DFT results

Q: What does DFT (PBEsol) give for Na3Br2Cl (Cmcm)?
A: The cell volume (24 atoms) is 594.1 Å³.

Q: What does SevenNet-0 (machine-learned potential) give for tetragonal CoPd₆Si (P4/mmm, #123)?
A: The cell volume is 117.8 Å³ and the number of formula units Z is 1.

Q: What does SCAN+rVV10 give for cubic AuInSn (F4̄3m, #216)?
A: The cell volume (12 atoms) is 281.1 Å³.

Q: What does r2SCAN meta-GGA give for orthorhombic K₄MgZnSn₂ (Pmma, #51)?
A: The cell volume is 563.4 Å³ and the number of atoms in the cell is 16.

Task: estimate the DFT (PBEsol) result for alpha-Ga₂O₃ (R3̄c, #167).
Answer: cell volume (hexagonal axes) 292.1 Å³ and number of atoms in the cell 30

Q: What does r2SCAN meta-GGA give for Pt3Al7 (Im-3m)?
A: The cell volume is 666.8 Å³ and the number of atoms in the cell is 40.

Q: What does HSE06 hybrid DFT give for Hf2InN (P63/mmc)?
A: The cell volume (8 atoms) is 134.2 Å³.

Q: What does DFT (PBEsol) give for trigonal K₂Li₄UO₆ (P3̄m1, #164)?
A: The cell volume (Z = 1) is 175.2 Å³.

Q: What does r2SCAN meta-GGA give for RbBiO2 (R-3m)?
A: The cell volume (hexagonal axes, 12 atoms) is 224.3 Å³.

Q: What does GFN1-xTB (tight binding) give for cubic CSi₇ (P4̄3m, #215)?
A: The cell volume is 151.1 Å³ and the number of atoms in the cell is 8.

Task: estimate the r2SCAN+rVV10 result for monoclinic NaTl₂USe₄ (P2/m, #10).
Answer: cell volume (8 atoms) 227.3 Å³

Q: What does DFT (PBEsol) give for tetragonal Zr₂GeSb₃ (P4̄m2, #115)?
A: The cell volume is 131.9 Å³ and the number of formula units Z is 1.

Task: estimate the SCAN result for rhombohedral Ba₃Al₃SiGe₂ (R32, #155).
Answer: cell volume (hexagonal axes) 760.7 Å³ and number of atoms in the cell 27

Q: What does r2SCAN+rVV10 give for RbLuO2 (R-3m)?
A: The cell volume (hexagonal axes) is 192.1 Å³ and the number of atoms in the cell is 12.

Task: estimate the r2SCAN meta-GGA result for hexagonal Nb₅Rh₃C (P6₃/mcm, #193).
Answer: cell volume (18 atoms) 275.2 Å³

Task: estimate the PBE+U result for orthorhombic KGd₂CuSe₄ (Cmcm, #63).
Answer: cell volume (32 atoms) 857.9 Å³

Q: What does r2SCAN meta-GGA give for cubic LiBa₂NbO₆ (Fm3̄m, #225)?
A: The cell volume (Z = 4) is 557.5 Å³.

Task: estimate the PBE+U result for cubic Pb₂CrTaO₆ (Fm3̄m, #225).
Answer: cell volume (Z = 4) 519.2 Å³

Task: estimate the r2SCAN meta-GGA result for orthorhombic La₃Cu₃Zn₈ (Immm, #71).
Answer: cell volume 519.4 Å³, number of formula units Z 2 and volume per atom 18.55 Å³

Task: estimate the MS-B86bl result for trigonal Au₃Ga₂ (P3̄m1, #164).
Answer: cell volume 92.51 Å³ and number of atoms in the cell 5

Task: estimate the r2SCAN+rVV10 result for hexagonal HfTaAlC (P6̄m2, #187).
Answer: cell volume 121.2 Å³, number of formula units Z 2 and volume per atom 15.15 Å³

Q: What does r2SCAN meta-GGA give for orthorhombic BaGa₂S₂Se₂ (Cccm, #66)?
A: The cell volume is 778.6 Å³ and the number of atoms in the cell is 28.

Q: What does rSCAN give for MgRh2Si (Fm-3m)?
A: The cell volume (Z = 4) is 210.9 Å³ and the volume per atom is 13.18 Å³.

Task: estimate the DFT (PBEsol) result for orthorhombic ScVH₂ (Pmmm, #47).
Answer: cell volume 40.13 Å³, number of formula units Z 1 and volume per atom 10.03 Å³